Computed values

DFT (r2SCAN) run on Bi2Pd8Sc [Immm] finished: PDOS(EF) of scandium 3d orbitals per eV per atom of Sc = 0.33, PDOS(EF) of palladium 4d orbitals per eV per atom of Pd = 0.19, PDOS(EF) of bismuth 6s orbitals per eV per atom of Bi = 0.069, PDOS(EF) of bismuth 6p orbitals per eV per atom of Bi = 0.41
DFT (r2SCAN) run on AuCrSnS3 [Cmcm] finished: critical temperature for antiferromagnetic order = 76 K, mean-field ordering temperature = 159 K, Weiss temperature θW = 109 K, magnon bandwidth = 51 meV, min. magnon speed = 2.2 km s⁻¹
DFT (r2SCAN) run on Ba2AuGe [P21/m] finished: E_form = -0.7 eV/atom
r2SCAN+rVV10 run on Ir3Si4(100)/germanium monosulfide (100) interface finished: minimum atom–atom distance between film and substrate = 2.19 angstrom, interface dipole barrier = 0.39 eV
DFT-PBEsol run on B2CoGaO6 [R-3], NSP calculation finished: a = 4.517 angstrom, c = 13.90 angstrom, volumetric mass density = 4.998 g/cm^3, average distance from each atom to its closest neighbor = 1.495 angstrom
DFT (r2SCAN) run on Fe4Ge2Tm [P42/mnm] finished: PDOS(EF) of thulium 5d orbitals per eV per atom of Tm = 0.35, PDOS(EF) of iron 3d orbitals per eV per atom of Fe = 0.55, PDOS(EF) of germanium 4s orbitals per eV per atom of Ge = 0.020, PDOS(EF) of germanium 4p orbitals per eV per atom of Ge = 0.31
DFT (r2SCAN) run on Hf4Mn [I4/m] finished: spectral position of the reflectivity minimum = 580 nm, reflectance at the dip = 50 %
DFT (r2SCAN) run on BLaPtRh3 [P6/mmm] finished: calculated bandgap = 0.0 eV
r2SCAN+rVV10 run on GeIn2Se [I-42d] (remark: may be too low, without LO-TO splitting) finished: maximum phonon wavenumber = 247 cm^-1
DFT (r2SCAN) run on ScZn2 [Imma] finished: density of states at the Fermi level = 0.49 per eV per atom
DFT (r2SCAN) run on Pt3RuY4 [P4/mmm] finished: calculated bandgap = 0.0 eV
hybrid DFT (HSE06) run on La2PdCu3Sn4 [C222] finished: DOS within ~0.4 eV of EF = 0.356 states/eV per atom